Calculated properties

crystal, space group, functional, result
Ge2ScY2, #127, PET-OMAD-S (machine-learned potential), cell volume V 222.2 Å³; number of formula units Z 2; volume per atom 22.22 Å³
NaCl-type LaSe, -, PBE, cell volume V 227.4 Å³; number of atoms in the cell 8
SrPtO3, P63/mmc, r²SCAN+rVV10, cell volume V 138.2 Å³; number of atoms in the cell 10; volume per atom 13.82 Å³
ordered ZrS1.5Se0.5, #12, PET-MAD-S 1.6+D3(BJ) (machine-learned potential), cell volume V (24 atoms) 576.7 Å³; volume per atom 24.03 Å³